First-principles data

- K4Ce3ScS8 (space group R-3m): HSE theoretical band gap 2.7 eV
- Gd2TeO6 (space group P212121): r²SCAN theoretical band gap 3.9 eV
- Na4Pa3TaN8 (space group R-3m): HSE theoretical band gap 2.8 eV
- Y4NCl6 (space group Pbam): HSE theoretical band gap 0.0 eV
- Ba$_2$IrAl (space group R3m): HISS theoretical band gap 0.0 eV
- Mg3BN3 (space group P63/mmc), +0.75% biaxial strain in the (0001) plane: r2SCAN+rVV10 theoretical band gap 1.7 eV
- InGa$_3$P$_2$As$_2$ (space group R3m), pressurized to 8 GPa: GGA-PBEsol theoretical band gap 0.5 eV
- PbZn$_3$SSe$_3$ (space group Pmm2), +1% [010] uniaxial strain: HSE theoretical band gap 1.4 eV
- CsSbO$_3$ (space group R$\bar{3}$): HSE theoretical band gap 4.4 eV
- BaCu$_2$SnSe$_3$S (space group P1): HSE theoretical band gap 1.8 eV; vs observed: BaCu2SnSe3S (P31): band gap = 1.55 eV
- C$_6$H$_{12}$CoN$_8$O$_8$ (space group P$\bar{1}$): HSE theoretical band gap 3.8 eV
- K$_2$RbAsF$_6$ (space group Fm$\bar{3}$m): GW (G0W0 from PBEsol) theoretical band gap 5.9 eV
- CsNa$_2$NpF$_6$ (space group R3): HSE theoretical band gap 3.3 eV
- zirconium silicon telluride, two-dimensional structure, +1% uniaxial strain along the shortest lattice vector: HSE03 theoretical band gap 0.0 eV
- VCo$_4$Ga$_3$ (space group I4/mmm), (100) surface plane, d$_{slab}$ = 10.0 Å: r²SCAN (remark: doubtful: the cell isn't fully relaxed) theoretical band gap 0.0 eV
- Pb$_2$STe (space group C2/m), (001) surface plane, d$_{slab}$ = 21.5 Å: DFT-LDA theoretical band gap 0.5 eV
- Sb$_3$SBr$_7$ (space group Cm): HSE theoretical band gap 2.5 eV
- In$_2$AlSe$_4$ (space group I$\bar{4}$): MS-B86bl theoretical band gap 0.0 eV
- CaPdTeO$_6$ (space group P$\bar{3}$1c): r²SCAN theoretical band gap 2.2 eV
- HfZrPt12In2 (space group I4/mmm), +1.5% biaxial strain in the (110) plane: HSE theoretical band gap 0.0 eV
- Zn$_2$PtO$_4$ (space group Imma), ordered Imma structure with 62% unlike-atom pairs: DFT-LDA theoretical band gap 0.0 eV
- La$_2$Ni$_4$SbP$_3$ (space group P$\bar{4}$m2): HSE theoretical band gap 0.0 eV
- Pd$_4$BiAs$_3$ (space group Imm2): r²SCAN theoretical band gap 0.0 eV
- BaIn2P2 (space group P2/m): HSE theoretical band gap 1.2 eV